Simulation summary

1. tetragonal RuVNb$_{2}$ (P4/mmm, tetragonal): DFT (r2SCAN) plasma frequency 5.41 eV, rms electron group velocity at E$_{F}$ 5.67 ×10⁵ m/s, bulk resistivity × electron mean free path 10.2 ×10⁻¹⁶ Ω m², lowest plasma frequency ω$_{p}$ 5.14 eV, maximum plasma frequency 5.54 eV, ρλ along the most favorable axis 9.76 ×10⁻¹⁶ Ω m²
2. cubic FeCrSb (F$\bar{4}$3m, cubic): DFT (r2SCAN) cell volume per atom 18 A^3/atom
3. monoclinic ordered Cs$_{1.5}$Rb$_{1.5}$Sr$_{2}$NbO$_{6}$ (C2/m, monoclinic): r2SCAN+U ΔSCF, scaled to measurement estimated position of the lowest-energy 4f–5d absorption of trivalent cerium 2.16 eV
4. tetragonal ZnMg$_{6}$CaO$_{8}$ (P4/mmm, tetragonal): DFT (r2SCAN) ΔH$_{f}$ -2.8 eV per atom